## rhombohedral LiYSe₂ in R3̄m
PBEsol results
entropy at 298.15 K: 140.20 J/(mol K)

## trigonal CdZn₂S₂Te in P3m1
PBEsol results
entropy at 298.15 K: 216.90 J/(mol K)

## AlH3 in R-3c, at 1.5 GPa
LDA results
entropy at 298.15 K: 30.004 J/(mol K)
measured: AlH3 (hexagonal, R-3c) at ambient pressure: standard entropy 30 J/(mol K) (298.15 K)

## beta-Mg3As2 in P-3m1
PET-OMAD-S (machine-learned potential) results
entropy at 298.15 K: 159.10 J/(mol K)

## MgBeSe2 in P3m1
PET-OMAD-S (machine-learned potential) results
entropy at 298.15 K: 113.44 J/(mol K)

## KSnP in P63mc
PBEsol results
entropy at 298.15 K: 113.22 J/(mol K)

## trigonal CdZnTe₂ in P3m1
PET-OMAD-S (machine-learned potential) results
entropy at 298.15 K: 178.20 J/(mol K)

## alpha-Ta₂C
PET-OMAD-S (machine-learned potential) results
entropy at 298.15 K: 74.40 J/(mol K)
measured: standard entropy 20.7 cal/(mol K) (298 K)